{"compound": "RbBrF6", "space_group": "R-3m", "system": "-1.5% biaxial strain in the (10-10) plane", "method": "r2SCAN", "volume [Å³ per atom]": 16.1}
{"compound": "yttrium gallium nitride (Y3GaN)", "space_group": "Pm-3m, #221", "method": "PBEsol", "volume [Å³ per atom]": 20.7}
{"compound": "HgPuH2Cl8", "space_group": "P-1, #2", "method": "r²SCAN+rVV10", "volume [Å³ per atom]": 25.1}
{"compound": "Cr2Ni5Ir2", "space_group": "P-1", "method": "r2SCAN", "volume [Å³ per atom]": 11.9}
{"compound": "potassium titanium sulfide (KTiS2)", "space_group": "R-3m, #166", "method": "PBEsol", "volume [Å³ per atom]": 19.7}
{"compound": "GdZr6WO16", "space_group": "I422", "method": "HSEsol", "volume [Å³ per atom]": 11.0}
{"compound": "strontium nickel phosphide (SrNi2P3)", "space_group": "P2_1/c, #14", "method": "r2SCAN", "volume [Å³ per atom]": 18.8}
{"compound": "Sc4AuC2P", "space_group": "P-6m2, #187", "method": "r2SCAN", "volume [Å³ per atom]": 16.3}